Calculations on NaCuHfSe2S (Cmcm) with r2SCAN yield a hole effective mass along the a axis of 0.23 m_0, a hole effective mass along [001] of 1.1 m_0 and a hole eff. mass (b direction) of 4.6 m_0.